Computed values

| formula | symmetry | theory | mean atoms-in-molecules (AIM) charge on S [e] | mean atoms-in-molecules (AIM) charge on F [e] |
|---|---|---|---|---|
| Ag(C8H6ON4S)(PF6) | Cm | r2SCAN+rVV10 | 1.38 | -0.83 |